DFT (r2SCAN) predicts that Co₃RhIr₄ in Pmma has a Fermi-level DOS projected onto Co 3d orbitals (per eV per Co atom) of 0.98, a Fermi-level DOS projected onto Rh 4d orbitals (per eV per Rh atom) of 0.66 and a Fermi-level DOS projected onto Ir 5d orbitals (per eV per Ir atom) of 0.85.

DFT (r2SCAN) predicts that Sc₃IrCu₂ in P3̄m1 has a Fermi-level DOS projected onto Sc 3d orbitals (per eV per Sc atom) of 0.63, a Fermi-level DOS projected onto Ir 5d orbitals (per eV per Ir atom) of 0.20 and a Fermi-level DOS projected onto Cu 3d orbitals (per eV per Cu atom) of 0.12.

DFT (r2SCAN) gives BaCa₂Au₃ in Cmmm a Fermi-level DOS projected onto Ba 5d orbitals (per eV per Ba atom) of 0.89, a Fermi-level DOS projected onto Ca 3d orbitals (per eV per Ca atom) of 0.57 and a Fermi-level DOS projected onto Au 5d orbitals (per eV per Au atom) of 0.050.

DFT (r2SCAN) gives Ni₆Zn₅Al in P2/m a Fermi-level DOS projected onto Ni 3d orbitals (per eV per Ni atom) of 0.32, a Fermi-level DOS projected onto Zn 3d orbitals (per eV per Zn atom) of 0.010 and a Fermi-level DOS projected onto Al 3p orbitals (per eV per Al atom) of 0.31.

DFT (r2SCAN) predicts that Y₂PtZn₁₆ in R3m has a Fermi-level DOS projected onto Y 4d orbitals (per eV per Y atom) of 0.98, a Fermi-level DOS projected onto Pt 5d orbitals (per eV per Pt atom) of 0.22 and a Fermi-level DOS projected onto Zn 3d orbitals (per eV per Zn atom) of 0.008.

DFT (r2SCAN) predicts that CaCo₂Ge₂ in P4/nmm has a Fermi-level DOS projected onto Ca 3d orbitals (per eV per Ca atom) of 0.33, a Fermi-level DOS projected onto Co 3d orbitals (per eV per Co atom) of 0.90, a Fermi-level DOS projected onto Ge 4s orbitals (per eV per Ge atom) of 0.040 and a Fermi-level DOS projected onto Ge 4p orbitals (per eV per Ge atom) of 0.35.

DFT (r2SCAN) gives Ba₉In₃N₂ in P3̄m1 a Fermi-level DOS projected onto Ba 5d orbitals (per eV per Ba atom) of 0.59, a Fermi-level DOS projected onto In 5s orbitals (per eV per In atom) of 0.016, a Fermi-level DOS projected onto In 5p orbitals (per eV per In atom) of 1.15 and a Fermi-level DOS projected onto N 2p orbitals (per eV per N atom) of 0.24.

r2SCAN+rVV10 gives Ba₁₂PdPt₅ in C2/m a Fermi-level DOS projected onto Ba 5d orbitals (per eV per Ba atom) of 0.47, a Fermi-level DOS projected onto Pd 4d orbitals (per eV per Pd atom) of 0.028 and a Fermi-level DOS projected onto Pt 5d orbitals (per eV per Pt atom) of 0.030.